Simulation summary

At the AMSET without the carriers' screening of phonons (r²SCAN's bands fitted to HSE06's, with spin-orbit coupling) level, CsInSb$_{4}$ (#62) (temperature: 300, bands: hse06, carriers: electrons, doping: 19) shows a S (AMSET, n$_{e}$ = 10¹⁹ cm⁻³, T = 300 K) of -180 uV/K, an n-type PF_max at 300 K calculated with AMSET of 8.6 μW/(cm K²), a peak n-type thermoelectric power factor S²σ at 300 K along the most favorable axis, from AMSET of 19.0 μW/(cm K²), an n-type power factor anisotropy at 300 K (AMSET, best-axis peak over worst-axis value at the same doping) of 20.6 and a maximum figure of merit zT under electron doping at 300 K using an assumed lattice thermal conductivity of 0.22. At the r²SCAN+SOC level, n-type conduction in zinc-blende indium(III) antimonide (remark: The undoped crystal's own electrons and holes change the coefficient by 10 μV/K or more up to 10¹⁸ per cm³ at 600 K and up to 10¹⁹ at 900 K, and the second set's often at heavier doping and lower temperature too. Those values hang on the gap, and on giving electrons and holes the same relaxation time. r2SCAN can close a real gap. HSE06 gives these bands a gap of 0.12 eV) shows a Seebeck coefficient α for a doping density of 1e+18/cm³ at 900 K of -93 uV/K and a Seebeck coefficient α for a doping density of 1e+19/cm³ at 900 K of -147 uV/K.